Computed values

Formula; Space group; Theory; Remark; Result
Eu(OH)3; P63/m; DFT-r2SCAN; the magnetic order is undecided; magnetic moment 6.00 μB per formula unit
TlNbB2O6; No. 31; r2SCAN+rVV10; -; total magnetic moment per formula unit 0.00 μB